Ti3VMo4 (space group Immm) was studied in r²SCAN, where its calculated bandgap energy equals 0.00 eV.
CoMg₂Cl₆ (space group No. 162) was studied in r²SCAN+U+rVV10, where its calculated bandgap energy equals 3.45 eV.
Within HSE06, ZnCdCaS₃ (space group No. 8) is found to have a calculated bandgap energy of 3.00 eV.
Within HSE06, CaCm(PO₄)₂ (space group No. 2) is found to have a calculated bandgap energy of 0.00 eV.